Calculated properties

- Pd8Bi2Se (palladium bismuth selenide) [C2/m]: r2SCAN meta-GGA mean interband ε2 from 800 to 2500 nm 40
- YTaPd6 intermetallic [P4/mmm]: r2SCAN meta-GGA mean interband ε2 from 800 to 2500 nm 19
- VFe2Ni intermetallic [P4/mmm]: r2SCAN meta-GGA mean interband ε2 from 800 to 2500 nm 33
- Ti2AsTe2 [R-3m]: r2SCAN+rVV10 mean interband ε2 from 800 to 2500 nm 15